Computed values

r2SCAN with HSE06 band edges gives a Li dopant on a Ca site in TiCaSiO5 (C2/c) a transition level above valence band (0/-1) of 1.14 eV and a transition level below conduction band (0/-1) of 3.55 eV.